Simulation summary

formula & space group & functional & result \\
\hline
rock-salt tin monotelluride & - & PBE+SOC & conventional cell volume 263.3 Å³; number of atoms in the cell 8; volume per atom 32.91 Å³ \\
CuAu-ordered InGaSb2 & P-4m2 & GGA-PBEsol & unit cell volume 126.2 Å³; number of atoms in the cell 4 \\
NiAs-type nickel antimonide & - & GGA-PBE & cell volume V (4 atoms) 70.62 Å³; volume per atom 17.66 Å³ \\
GeBi$_4$Te$_7$ & No. 164 & GFN1-xTB (tight binding) & unit cell volume 346.5 Å³; number of formula units Z 1 \\